| Compound | Symmetry | Case | Method | Remark | Result | experiment |
|---|---|---|---|---|---|---|
| ilmenite NiO3Ti | - | - | DFT (PBEsol) | not the ground state | lowest zone-centre optic mode frequency (negative when imaginary) 194.9 cm-1 | - |
| monoclinic Cd4Hg2S3Se2Te | C2 | - | Stillinger-Weber (force field) | - | lowest zone-centre optic mode frequency (negative when imaginary) 68.10 cm-1 | - |
| LaYInCd | F-43m | - | MACE-MPA-0 (machine-learned potential) | - | lowest zone-centre optic mode frequency (negative when imaginary) 71.79 cm-1 | - |
| tetragonal AuNiSr4 | P4/mmm | - | hybrid DFT (HSE06) | - | lowest zone-centre optic mode frequency (negative when imaginary) 11.27 cm-1 | - |
| Li2AlCoO4 | P2/m | - | PET-OMat-S (machine-learned potential) | - | lowest zone-centre optic mode frequency (negative when imaginary) 206.1 cm-1 | - |
| La2O3 | P-3m1 | at 8 GPa | DFT (r2SCAN) | - | lowest zone-centre optic mode frequency (negative when imaginary) 113.1 cm-1; direction-averaged optical dielectric constant 4.550; isotropically averaged refractive index n(λ → ∞) 2.133; linear birefringence (e-ray index minus o-ray index) -0.016 | La2O3 (P-3m1) at ambient pressure: electronic permittivity 4 (from refractive index squared), refractive index 1.89 (at 2000 nm) |
| rutile SnO2 | P42/mnm | - | PET-OMat-S (machine-learned potential) | - | lowest zone-centre optic mode frequency (negative when imaginary) -56.72 cm-1 | - |
| tetragonal CuMgP | P4/nmm | - | DFT (PBEsol) | - | lowest zone-centre optic mode frequency (negative when imaginary) 123.0 cm-1 | - |
| tetragonal Cu2I4Zn | I-42m | - | DFT (PBEsol) | - | lowest zone-centre optic mode frequency (negative when imaginary) 51.13 cm-1; direction-averaged optical dielectric constant 5.828; isotropically averaged refractive index n(λ → ∞) 2.414; linear birefringence (e-ray index minus o-ray index) 0.010 | - |
| cubic InMgNiRh | F-43m | - | MACE-MPA-0 (machine-learned potential) | - | lowest zone-centre optic mode frequency (negative when imaginary) 142.4 cm-1 | - |
| B4AlSb3As2 | Imm2 | - | SevenNet-0 (machine-learned potential) | - | lowest zone-centre optic mode frequency (negative when imaginary) 67.90 cm-1 | - |
| rhombohedral Pb3Pt2Se2Te3 | R3m | - | DFT (PBEsol) | - | lowest zone-centre optic mode frequency (negative when imaginary) 31.28 cm-1 | - |
| trigonal Al3AsPSb | P3m1 | - | DFT (r2SCAN) | - | lowest zone-centre optic mode frequency (negative when imaginary) 60.27 cm-1; mean phonon thermal conductivity κph at a temperature of 300 K 35.15 W m-1 K-1; κph(300 K) perpendicular to the c axis 40.80 W m-1 K-1; c-axis κ_lat at 300 K 23.84 W m-1 K-1; lattice thermal conductivity (κxx + κyy + κzz)/3 at 300 K with one isotope per element 35.58 W m-1 K-1 | - |
| LaGaSe2 | Pmn21 | - | HISS | - | lowest zone-centre optic mode frequency (negative when imaginary) 51.22 cm-1 | - |
| AuInPd2 | P4mm | - | hybrid DFT (HSE06) | - | lowest zone-centre optic mode frequency (negative when imaginary) 86.94 cm-1 | - |
| tetragonal BaIn2Mg6 | P4/mmm | - | DFT (PBEsol) | - | lowest zone-centre optic mode frequency (negative when imaginary) 64.56 cm-1 | - |